DFT results

crystal & space group & case & method & energy separation between the dopant's acceptor level and the closer band edge [eV] \\
\hline
Ir3Si5 & P21/c & Al on Si's site & derived from HSE06 and from a hydrogen-like model (on r2SCAN's band mass) & 0.01 \\